Computed values

When CoSeS (P213) is calculated with r2SCAN, the unit cell volume is 186.0 Å³ and the number of formula units Z is 4. When Ca4YSe5 (calcium yttrium selenide) (I4/mmm, #139) is calculated with r2SCAN, the unit cell volume is 509.0 Å³ and the number of formula units Z is 2.